Q: What does r2SCAN meta-GGA give for tetragonal InGaS$_{3}$ (I4/mcm)?
A: The cell volume is 408.7 Å³ and the number of atoms in the cell is 20.

Q: What does HSE06 hybrid DFT give for orthorhombic CaIrP (Pmc2$_{1}$)?
A: The unit-cell volume (12 atoms) is 232.3 Å³.

Task: estimate the GGA-PBE result for tetragonal InGaN$_{2}$ (P-4m2).
Answer: volume of the unit cell 55.26 Å³ and number of formula units Z 1

Task: estimate the r2SCAN meta-GGA result for Heusler MnNi2Sb (Fm-3m).
Answer: unit cell volume 219.4 Å³, number of formula units Z 4 and volume per atom 13.71 Å³